Calculated properties

DFT (r2SCAN) gives Sc₃Ir₃Ge₂Si in P6̄2m a distance to the convex hull of 0.0 meV per atom, an atomization energy per atom of 6.22 eV atom⁻¹, an electronic DOS g(EF) of 0.25 per eV per atom, a γ_bare of 5.31 mJ/(mol K²), a density ρ of 10.17 g cm⁻³ and a ΔHf (incl. SOC) of -1.115 eV atom⁻¹.

DFT (r2SCAN) predicts that the strontium platinum fluoride SrPtF₅ in C2/c has a distance to the convex hull of 131 meV per atom, an atomization energy per atom of 4.28 eV atom⁻¹, an electronic DOS g(EF) of 0.12 per eV per atom, a γ_bare of 2.03 mJ/(mol K²), a density ρ of 5.16 g cm⁻³ and a ΔHf (incl. SOC) of -2.594 eV atom⁻¹.

r²SCAN+rVV10 predicts that the rubidium mercury bromide Rb₂HgBr in Cmcm has a distance to the convex hull of 41 meV per atom, an atomization energy per atom of 2.04 eV atom⁻¹, an electronic DOS g(EF) of 0.42 per eV per atom, a γ_bare of 3.96 mJ/(mol K²), a density ρ of 4.47 g cm⁻³ and a ΔHf (incl. SOC) of -1.075 eV atom⁻¹.

DFT (r2SCAN) predicts that CaCu₂Al₂ intermetallic in I4/mmm has a distance to the convex hull of 65 meV per atom, an atomization energy per atom of 3.68 eV atom⁻¹, an electronic DOS g(EF) of 0.43 per eV per atom, a γ_bare of 5.10 mJ/(mol K²) and a density ρ of 4.12 g cm⁻³.